First-principles data

arsenic triselenide [C2/m], holes; HSE06+SOC; Seebeck coefficient at 600 K and a carrier concentration of 1e+18 cm⁻³ 688 μV/K; Seebeck coefficient at 600 K and a carrier concentration of 1e+19 cm⁻³ 490 μV/K; Seebeck coefficient at 600 K and a carrier concentration of 1e+20 cm⁻³ 294 μV/K; Seebeck coefficient at 600 K and a carrier concentration of 1e+21 cm⁻³ 105 μV/K
Pt$_{2}$IrTi [P4/mmm]; r²SCAN; real part of the relative permittivity at 633 nm 21; imaginary part of the dielectric constant at a wavelength of 633 nm 46
bilayer with Bi$_{2}$Te$_{3}$ on top of antimonene; HSE06 with r2SCAN's spin-orbit shift (remark: unreliable, as it has next to no gap); theoretical bandgap of antimonene 1.47 eV
Ag2BeGeSe4 [I-4], Se on Ge's site; r2SCAN with HSE06 band edges (remark: further charges may be stable); ZPL energy for hole capture by the -1 charge state 1.27 eV; lattice relaxation energy for hole capture by the -1 charge state 0.48 eV; avg. phonon energy (h⁺ capture at q = -1) 13 meV; HR factor S, lower limit (h⁺ capture, charge state -1) 37.0; classical hole capture barrier from the configuration coordinate diagram (initial charge -1) 0.33 eV; photoluminescence peak energy for radiative recombination of a valence-band hole with the defect in charge state -1 0.79 eV
Ga$_{2}$Na$_{2}$As$_{3}$ [P2$_{1}$/c]; r²SCAN; average QTAIM atomic volume of Na 10.5 Å3; average QTAIM atomic volume of Ga 16.7 Å3; average QTAIM atomic volume of As 35.0 Å3
HgCa$_{3}$O$_{4}$ [Pmmn]; HSE06; theoretical bandgap 1.81 eV
Ga$_{4}$Au$_{4}$Ca [P4$_{2}$/nmc]; r²SCAN; Fermi-level density of states g(E$_{F}$) in the presence of SOC 0.35 per eV per atom
cubic TmAu(111) on rhombohedral Ba$_{3}$As$_{2}$O$_{8}$(0001); r2SCAN+rVV10 (remark: this method failed a lab check: work of separation); separation work 0.87 J m⁻²
Ta4Ga2N [Pbam]; r²SCAN; K$_{0}$ 212 GPa
TlRaIO6 [P312]; r²SCAN; conduction-band effective mass 0.45 m0
MnZrGe [I4/mmm], under uniaxial strain of +1.5% in the [001] direction; PBEsol; mean ε$_{trans}$ -0.392 %
Mo$_{2}$RuSe$_{4}$ [P-1]; HSE06+SOC; ratio of electrical conductivity to relaxation time at 600 K without doping 0.0011 ×10¹⁸ per Ω m s; ratio of electrical conductivity to relaxation time at 900 K without doping 0.033 ×10¹⁸ per Ω m s
α′-InAg$_{3}$ [Pm-3m], [110]–[001] shear strain: +5.4%; r2SCAN+rVV10 (remark: doubtful); strain energy E$_{s}$ 4.681 meV atom⁻¹
CuRb$_{2}$Cs$_{3}$Sb$_{2}$ [R-3m]; r2SCAN+rVV10 shifted to the HSE06 gap; n(0) 2.55; high-frequency relative permittivity 6.48; optical constant n at 589 nm 3.47; birefringence Δn at long wavelengths 0.304; Δn(589 nm) 1.049; optical absorption edge at 1 μm⁻¹ (direct transitions only) 1.85 eV
Zn$_{2}$Cd$_{2}$MgO$_{5}$ [C222]; TPSS (remark: doubtful: it includes the strain energy of another functional's geometry); heat of formation -1.48 eV per atom
CdLaRbSe$_{3}$ [Cmcm]; r2SCAN+rVV10; hole eff. mass (a direction) 1.4 m0; hole effective mass along b 1.5 m0; c-axis hole effective mass 7.2 m0
Ga$_{4}$Y$_{3}$ [Cmcm]; r²SCAN; real part of the relative permittivity at 633 nm 1.1; imaginary part of the dielectric constant at a wavelength of 633 nm 14
Ni$_{3}$PH [R-3c]; r²SCAN; volume per atom 9.1 Å3/atom
NaNO [P2$_{1}$/c]; r²SCAN; frequency ω of the strongest infrared-active mode 1082 cm^-1; intensity of the strongest IR band 102 km/mol; total infrared intensity 763 km/mol; highest polar LO phonon frequency 1380 cm^-1
Co5PtS8 [F-43m], at 300 K; r²SCAN; cutoff frequency for 50% of the phonon heat transport in 100 nm grains 76 cm^-1; cutoff frequency for 90% of the phonon heat transport in 100 nm grains 225 cm^-1
TaTi$_{2}$N$_{3}$ [Immm]; PET-OMat-S (machine-learned potential); heat of formation -1.53 eV per atom
CdPd$_{2}$Ca$_{2}$(11-1) surface [C2/c]; r²SCAN; specific surface energy 0.86 J m⁻²
Pt5TlSi [P4/mmm]; r²SCAN; mean force-constant self-term for Pt 146 N/m; mean force-constant self-term for Tl 132 N/m; mean force-constant self-term for Si 189 N/m
inverse spinel zinc orthostannate [P4$_{1}$22], vacant O site, 8d site (0.01, 0.26, 0.76); DD-RSH-CAM (remark: further charges may be stable); photoluminescence linewidth at 300 K for recombination of a valence-band hole with the defect in charge state +1 0.69 eV